We ran HSE06 + SOC on the Al0.875Ga0.125As0.8125P0.1875/Al0.875Ga0.125As heterojunction on a (001) GaAs substrate and found that its conduction band step from Al0.875Ga0.125As0.8125P0.1875 to Al0.875Ga0.125As is 0.088 eV, its valence band step from Al0.875Ga0.125As to Al0.875Ga0.125As0.8125P0.1875 is -0.072 eV, its computed bandgap of Al0.875Ga0.125As0.8125P0.1875 is 1.949 eV and its computed bandgap of Al0.875Ga0.125As is 1.965 eV.

We ran HSE06 + SOC on the In0.5Ga0.5As0.5Sb0.5/GaSb heterojunction on a (001) GaSb substrate and found that its conduction band step from In0.5Ga0.5As0.5Sb0.5 to GaSb is 0.488 eV, its valence band step from GaSb to In0.5Ga0.5As0.5Sb0.5 is -0.235 eV, its computed bandgap of In0.5Ga0.5As0.5Sb0.5 is 0.335 eV and its computed bandgap of GaSb is 0.589 eV.

We ran a dielectric-dependent hybrid + SOC on the LaSc0.5In0.5O3/Ba0.5Pb0.5Zr0.75Ge0.25O3 heterojunction on a (001) BaZr0.75Sn0.25O3 substrate (remark: this method failed a lab check: barrier for electrons) and found that its conduction band step from LaSc0.5In0.5O3 to Ba0.5Pb0.5Zr0.75Ge0.25O3 is -1.123 eV.

We ran HSE06 + SOC on the MgS0.5625Se0.4375/Cd0.5Mg0.5Se0.875Te0.125 heterojunction on a (110) InP substrate and found that its conduction band step from MgS0.5625Se0.4375 to Cd0.5Mg0.5Se0.875Te0.125 is -0.615 eV, its valence band step from Cd0.5Mg0.5Se0.875Te0.125 to MgS0.5625Se0.4375 is -0.985 eV, its computed bandgap of MgS0.5625Se0.4375 is 3.67 eV and its computed bandgap of Cd0.5Mg0.5Se0.875Te0.125 is 2.07 eV.

When In0.0625Ga0.9375P/Al0.6875Ga0.3125P on AlP(110) is calculated with HSE06 + SOC, the conduction band step from In0.0625Ga0.9375P to Al0.6875Ga0.3125P is -0.400 eV, the valence band step from Al0.6875Ga0.3125P to In0.0625Ga0.9375P is 0.428 eV, the computed bandgap of In0.0625Ga0.9375P is 2.205 eV and the computed bandgap of Al0.6875Ga0.3125P is 2.233 eV.

When the MgS0.9375Se0.0625/ZnSe heterojunction on a (001) ZnSe substrate is calculated with HSE06 + SOC, the conduction band step from MgS0.9375Se0.0625 to ZnSe is -0.534 eV, the valence band step from ZnSe to MgS0.9375Se0.0625 is -1.490 eV, the computed bandgap of MgS0.9375Se0.0625 is 4.347 eV and the computed bandgap of ZnSe is 2.323 eV.

We ran HSE06 + SOC on the In0.9375Ga0.0625P/In0.5625Ga0.4375As heterojunction on a (110) InP substrate and found that its conduction band step from In0.9375Ga0.0625P to In0.5625Ga0.4375As is -0.301 eV, its valence band step from In0.5625Ga0.4375As to In0.9375Ga0.0625P is -0.442 eV, its computed bandgap of In0.9375Ga0.0625P is 1.351 eV and its computed bandgap of In0.5625Ga0.4375As is 0.608 eV.

We ran HSE06 + SOC on MgS0.5Se0.5/ZnS0.3125Se0.6875 on GaAs(001) and found that its conduction band step from MgS0.5Se0.5 to ZnS0.3125Se0.6875 is -0.458 eV, its valence band step from ZnS0.3125Se0.6875 to MgS0.5Se0.5 is -0.892 eV, its computed bandgap of MgS0.5Se0.5 is 3.804 eV and its computed bandgap of ZnS0.3125Se0.6875 is 2.455 eV.

When Zn0.75Mg0.25Te/InAs on InAs(110) is calculated with HSE06 + SOC (remark: this method failed a lab check: barrier for electrons), the conduction band step from Zn0.75Mg0.25Te to InAs is -1.610 eV.

We ran HSE06 + SOC on the In0.9375Ga0.0625P/In0.5625Al0.4375As heterojunction on a (110) InP substrate and found that its conduction band step from In0.9375Ga0.0625P to In0.5625Al0.4375As is 0.174 eV, its valence band step from In0.5625Al0.4375As to In0.9375Ga0.0625P is -0.225 eV, its computed bandgap of In0.9375Ga0.0625P is 1.351 eV and its computed bandgap of In0.5625Al0.4375As is 1.299 eV.

When the ZnS0.6875Te0.3125/Hg0.125Zn0.875S heterojunction on a (001) GaAs substrate is calculated with HSE06 + SOC, the conduction band step from ZnS0.6875Te0.3125 to Hg0.125Zn0.875S is -0.259 eV, the valence band step from Hg0.125Zn0.875S to ZnS0.6875Te0.3125 is 0.712 eV, the computed bandgap of ZnS0.6875Te0.3125 is 2.03 eV and the computed bandgap of Hg0.125Zn0.875S is 2.49 eV.

When the In0.5Ga0.5As0.875P0.125/In0.375Ga0.625P0.9375Sb0.0625 heterojunction on a (001) GaAs substrate is calculated with HSE06 + SOC, the conduction band step from In0.5Ga0.5As0.875P0.125 to In0.375Ga0.625P0.9375Sb0.0625 is 0.445 eV, the valence band step from In0.375Ga0.625P0.9375Sb0.0625 to In0.5Ga0.5As0.875P0.125 is 0.371 eV, the computed bandgap of In0.5Ga0.5As0.875P0.125 is 0.907 eV and the computed bandgap of In0.375Ga0.625P0.9375Sb0.0625 is 1.723 eV.